Simulation summary

tetragonal Mn3Ir (P4/mmm) | r²SCAN | 11 component of the elastic stiffness tensor in Voigt notation: 220 GPa | 12 component of the elastic stiffness tensor in Voigt notation: 104 GPa | 13 component of the elastic stiffness tensor in Voigt notation: 105 GPa | 33 component of the elastic stiffness tensor in Voigt notation: 215 GPa | 44 component of the elastic stiffness tensor in Voigt notation: 129 GPa | 66 component of the elastic stiffness tensor in Voigt notation: 136 GPa
δ1-LiZnPO4 | r²SCAN | 44 component of the elastic stiffness tensor in Voigt notation: 38.3 GPa | 55 component of the elastic stiffness tensor in Voigt notation: 38.4 GPa | 66 component of the elastic stiffness tensor in Voigt notation: 23.8 GPa
monoclinic LaMo2O6 (P2_1) | r²SCAN+U | 46 component of the elastic stiffness tensor in Voigt notation: 19.2 GPa
olivine-type Mg2SnS4 | r²SCAN | 44 component of the elastic stiffness tensor in Voigt notation: 24.8 GPa | 55 component of the elastic stiffness tensor in Voigt notation: 24.9 GPa | 66 component of the elastic stiffness tensor in Voigt notation: 25.7 GPa
tetragonal BaSrMg2F8 (I-4) | r²SCAN | 11 component of the elastic stiffness tensor in Voigt notation: 91.0 GPa | 12 component of the elastic stiffness tensor in Voigt notation: 58.3 GPa | 13 component of the elastic stiffness tensor in Voigt notation: 42.7 GPa | 33 component of the elastic stiffness tensor in Voigt notation: 82.2 GPa | 44 component of the elastic stiffness tensor in Voigt notation: 19.2 GPa | 66 component of the elastic stiffness tensor in Voigt notation: 22.9 GPa
monoclinic C4H12Cl4Se2Te (P2_1/c) | r²SCAN+rVV10 | 11 component of the elastic stiffness tensor in Voigt notation: 14.5 GPa | 12 component of the elastic stiffness tensor in Voigt notation: 13.2 GPa | 13 component of the elastic stiffness tensor in Voigt notation: 6.1 GPa | 22 component of the elastic stiffness tensor in Voigt notation: 22.5 GPa | 23 component of the elastic stiffness tensor in Voigt notation: 9.9 GPa | 33 component of the elastic stiffness tensor in Voigt notation: 19.5 GPa
orthorhombic YPt2Si (Cmcm) | r²SCAN | 11 component of the elastic stiffness tensor in Voigt notation: 224 GPa | 12 component of the elastic stiffness tensor in Voigt notation: 135 GPa | 13 component of the elastic stiffness tensor in Voigt notation: 138 GPa | 22 component of the elastic stiffness tensor in Voigt notation: 241 GPa | 23 component of the elastic stiffness tensor in Voigt notation: 71.8 GPa | 33 component of the elastic stiffness tensor in Voigt notation: 358 GPa
orthorhombic SrTcO3 | r²SCAN | 11 component of the elastic stiffness tensor in Voigt notation: 297 GPa | 12 component of the elastic stiffness tensor in Voigt notation: 107 GPa | 13 component of the elastic stiffness tensor in Voigt notation: 148 GPa | 22 component of the elastic stiffness tensor in Voigt notation: 317 GPa | 23 component of the elastic stiffness tensor in Voigt notation: 137 GPa | 33 component of the elastic stiffness tensor in Voigt notation: 291 GPa
Nb2Co2Zn (P4/mbm) | r²SCAN | 11 component of the elastic stiffness tensor in Voigt notation: 244 GPa | 12 component of the elastic stiffness tensor in Voigt notation: 142 GPa | 13 component of the elastic stiffness tensor in Voigt notation: 126 GPa | 33 component of the elastic stiffness tensor in Voigt notation: 288 GPa | 44 component of the elastic stiffness tensor in Voigt notation: 86.3 GPa | 66 component of the elastic stiffness tensor in Voigt notation: 100 GPa
orthorhombic Ta14NbAl (Cmmm) | r²SCAN | 44 component of the elastic stiffness tensor in Voigt notation: 41.3 GPa | 55 component of the elastic stiffness tensor in Voigt notation: 70.6 GPa | 66 component of the elastic stiffness tensor in Voigt notation: 65.2 GPa
rhombohedral Sc4Ni2Ru (R-3m) | r²SCAN | 11 component of the elastic stiffness tensor in Voigt notation: 161 GPa | 12 component of the elastic stiffness tensor in Voigt notation: 64.7 GPa | 13 component of the elastic stiffness tensor in Voigt notation: 72.7 GPa | 33 component of the elastic stiffness tensor in Voigt notation: 132 GPa | 44 component of the elastic stiffness tensor in Voigt notation: 60.6 GPa | 14 component of the elastic stiffness tensor in Voigt notation: 22.5 GPa
BaAg2SnSe3S (P1) | r²SCAN+rVV10 | 45 component of the elastic stiffness tensor in Voigt notation: 0.7 GPa | 46 component of the elastic stiffness tensor in Voigt notation: -3.2 GPa | 56 component of the elastic stiffness tensor in Voigt notation: 3.2 GPa
monoclinic La2PtZnIn (P2_1/m) | r²SCAN | 44 component of the elastic stiffness tensor in Voigt notation: 31.4 GPa | 55 component of the elastic stiffness tensor in Voigt notation: 31.0 GPa | 66 component of the elastic stiffness tensor in Voigt notation: 31.4 GPa | 15 component of the elastic stiffness tensor in Voigt notation: 4.0 GPa | 25 component of the elastic stiffness tensor in Voigt notation: 6.3 GPa | 35 component of the elastic stiffness tensor in Voigt notation: 2.5 GPa
orthorhombic Ca4Cu3Ge (Pmm2) | r²SCAN | 44 component of the elastic stiffness tensor in Voigt notation: 25.3 GPa | 55 component of the elastic stiffness tensor in Voigt notation: 19.4 GPa | 66 component of the elastic stiffness tensor in Voigt notation: 22.1 GPa
cubic Sc3In (Pm-3m) | r²SCAN | 11 component of the elastic stiffness tensor in Voigt notation: 112 GPa | 12 component of the elastic stiffness tensor in Voigt notation: 42.5 GPa | 44 component of the elastic stiffness tensor in Voigt notation: 50.8 GPa
InHf2Te4 (P2/m) | r²SCAN+rVV10 | 11 component of the elastic stiffness tensor in Voigt notation: 77.6 GPa | 12 component of the elastic stiffness tensor in Voigt notation: 14.9 GPa | 13 component of the elastic stiffness tensor in Voigt notation: 13.6 GPa | 22 component of the elastic stiffness tensor in Voigt notation: 78.3 GPa | 23 component of the elastic stiffness tensor in Voigt notation: 13.4 GPa | 33 component of the elastic stiffness tensor in Voigt notation: 35.0 GPa